GdZnAl [P63/mmc]
functional: r2SCAN meta-GGA
electronic DOS at the Fermi energy: 0.44 per eV per atom

Sc4Au3Al [R-3m]
functional: r2SCAN meta-GGA
partial DOS of Sc 3d states at E_F per eV and Sc atom: 0.75
partial DOS of Au 5d states at E_F per eV and Au atom: 0.083
partial DOS of Al 3p states at E_F per eV and Al atom: 0.26

K3La2YO6 [C2/m]
functional: HSE06 hybrid DFT
calculated smallest direct band-gap energy E_g,dir: 5.31 eV
calculated E_g (with SOC): 5.23 eV

Si0.8Al0.2O0.8N0.74 glass
functional: r2SCAN+rVV10
remark: a learned potential made the glass
harmonic c_V at 500 K: 0.971 J/(g K)
harmonic c_V at 600 K: 1.04 J/(g K)

SrMg2ZnF8 [Cmmm]
functional: r2SCAN meta-GGA
average volume per atom: 13.0 Å³ per atom

BAl3N2As2 [Cmm2]
functional: DFT (PBEsol)
average volume per atom: 13.7 Å³ per atom

K4PdP2S8 [P-1], electrons
functional: HSE06 + SOC
600 K Seebeck coefficient when doped to 1e+18 carriers per cubic centimeter: -694 μV K⁻¹
600 K Seebeck coefficient when doped to 1e+19 carriers per cubic centimeter: -496 μV K⁻¹
600 K Seebeck coefficient when doped to 1e+20 carriers per cubic centimeter: -297 μV K⁻¹
600 K Seebeck coefficient when doped to 1e+21 carriers per cubic centimeter: -94 μV K⁻¹

AgMn(IO3)4 [P-1]
functional: r2SCAN+rVV10
average partial charge on silver by Bader partitioning: 0.77 e
average partial charge on manganese by Bader partitioning: 1.89 e
average partial charge on iodine by Bader partitioning: 2.70 e
average partial charge on oxygen by Bader partitioning: -1.12 e

TiSnO3 [P21/m], p-type transport
functional: r2SCAN + SOC
900 K Seebeck coefficient when doped to 1e+18 carriers per cubic centimeter: 714 μV K⁻¹
900 K Seebeck coefficient when doped to 1e+19 carriers per cubic centimeter: 516 μV K⁻¹
900 K Seebeck coefficient when doped to 1e+20 carriers per cubic centimeter: 319 μV K⁻¹
900 K Seebeck coefficient when doped to 1e+21 carriers per cubic centimeter: 140 μV K⁻¹

Ba3CrN3 [P63/m]
functional: HSE06 + SOC
S_undoped(300 K): -13 μV K⁻¹
S_undoped(600 K): -16 μV K⁻¹
S_undoped(900 K): -21 μV K⁻¹

Nb6AlAu [Pm-3]
functional: PET-OMAD-S (machine-learned potential)
bulk elastic modulus: 155 GPa

SnTe(110) deposited on AgAlTe2(101)
functional: r2SCAN+rVV10
work of separation: 0.341 J m-2
shortest interfacial contact distance: 2.76 Å
interfacial dipole shift: -0.0769 eV

TiN/AlGaSb2(001) stack
functional: r2SCAN with HSE06 band edges
remark: this method failed a lab check: a barrier's change between two contacts on one III–V crystal; this method failed a lab check: a barrier's change between two nitrides or other such compounds on Si or Ge
n-SBH: 0.16 eV
p-SBH: 0.69 eV

Pnma SrCaSn(100) on F-43m InSb(111)A
functional: r2SCAN+rVV10 with HSE06 band edges
CBM of SrCaSn relative to InSb: 0.45 eV

NpP2BrO8 [P-1]
functional: r2SCAN meta-GGA
bromine 4p occupation number per atom: 4.6
centroid of the occupied Br 4p PDOS (E_VBM = 0): -1.25 eV
oxygen 2p occupation number per atom: 4.8
centroid of the occupied O 2p PDOS (E_VBM = 0): -3.75 eV

YPt2B2 [C2/c]
functional: r2SCAN meta-GGA
average volume per atom: 14.5 Å³ per atom

CaFeGe2 [P21/m]
functional: r2SCAN meta-GGA
average volume per atom: 19.1 Å³ per atom

Cs2Ac2HfSe6 [C2/m]
functional: r2SCAN+rVV10
formation energy relative to the convex hull: 65 meV atom⁻¹
cohesive energy E_c: 4.83 eV/atom
ρ: 5.54 g cm⁻³
formation energy with SOC: -1.902 eV/atom

CaZn5O6 [P31m]
functional: PET-MAD-S 1.6+D3(BJ) (machine-learned potential)
second-order elastic constant C44: 32.90 GPa
VRH Poisson's ratio: 0.387
aggregate compressional wave velocity V_P: 5.878 km s⁻¹
v_t (polycrystal): 2.521 km s⁻¹
Debye temperature from elastic constants: 366.1 K

NiPd3 [Pnnm]
functional: r2SCAN meta-GGA
d_NN(Ni–Pd): 2.61 Å

VS (vanadium monosulfide) [Cmcm]
functional: r2SCAN meta-GGA
Curie-Weiss temperature θ_CW: -851 K

SnGe4Si9 [R3m], Ge_Si^{0} center (site 8 of 9), supercell of 42 atoms
functional: HSE06 hybrid DFT
electronic DOS in a window of about ±0.4 eV centered on the Fermi energy: 0.045 states/eV per atom

CeScS3 [Pnma]
functional: r2SCAN meta-GGA
second-order elastic constant C44: 28.0 GPa
second-order elastic constant C55: 44.2 GPa
second-order elastic constant C66: 49.4 GPa

C10H28Cl4P4Si [P-1]
functional: HSE06 hybrid DFT
calculated smallest direct band-gap energy E_g,dir: 4.60 eV
calculated E_g (with SOC): 4.52 eV